Computed values

compound  symmetry  functional  remark  result
WCu₃Ba₄O₁₂  #166  r2SCAN  -  net magnetic moment 0.00 μB per formula unit
Zr₂Gd₂O₇  #227  PBE+U  other calculations of this phase find no net moment  net moment 14.00 μB/formula unit
PtFe₂Mn₃  #156  r2SCAN  not the ground state  net magnetic moment 17.50 μB per formula unit
Nb₂Mn₄O₉  #9  r2SCAN+U  -  total magnetic moment per formula unit 0.00 Bohr magnetons
LaCaH₃F₂  #115  PBEsol  -  magnetic moment 0.00 μB per formula unit
Mn₂CuTl₃Cl₉  #12  r2SCAN+U  -  magnetic moment per formula unit 0.00 μB
CdPdPr  #189  r2SCAN  4f moments left out  net moment 0.00 μB/formula unit
NaF  #132  r2SCAN+rVV10  -  total spin moment 0.00 μB/formula unit
Pu₂SOH₂  #115  HSE06  another spin order may be lower  magnetic moment 10.00 μB/formula unit
Ba3Fe4Pd2As6  I4/mmm  r2SCAN  -  total magnetic moment per formula unit 0.00 μB
AgCuPt₄Ca₄  #47  r2SCAN  -  net magnetic moment 0.00 μB/formula unit
PuK₃Si₂O₇  #63  r2SCAN  -  magnetic moment per formula unit 5.00 μB
Cr₂Cs₃H₃F₆  #160  r2SCAN+rVV10  -  total magnetization 0.00 μB per formula unit
ZnScO2  R-3m  r2SCAN  -  total spin moment 0.00 μB per formula unit
LiMnPt2Sn2  P-4m2  r2SCAN  another spin order may be lower  total magnetic moment per formula unit 4.02 Bohr magnetons
PbMn4O8  C2/m  r2SCAN+U  -  magnetic moment 13.54 μB/formula unit
Fe₂Si  #139  LDA  another spin order may be lower  magnetic moment per formula unit 2.23 μB
VRh4Pt4  I4/mmm  r2SCAN  -  total spin moment 0.00 μB/formula unit
CdAg₂SiTe₃Se  #8  HSE06+D3  -  total magnetic moment per formula unit 0.00 Bohr magnetons
Nb₂I₅Br₃  #1  r2SCAN+D4  -  total magnetic moment per formula unit 0.00 Bohr magnetons
matlockite-type BiOI  -  vdW-DF-cx  -  magnetic moment per formula unit 0.00 μB
β′-Mo₃Eu₂O₁₂  -  r2SCAN+U  the magnetic order is undecided  net magnetic moment 12.00 μB/formula unit
Ge2SiS6  Ibam  r2SCAN+rVV10  -  net moment 0.00 μB/formula unit
Cu₃Mn₉CN₂  #164  r2SCAN  another spin order may be lower  magnetic moment 28.88 μB per formula unit